a-Zn0.8W0.2O1.4 | r²SCAN+rVV10 (remark: a learned potential made the glass) | dens. 5.97 g/cc
monoclinic K3BAs2 [C2/c], (001) slab, K termination above As, from the bulk band edges | r²SCAN+rVV10 | surface electron affinity χ 0.64 eV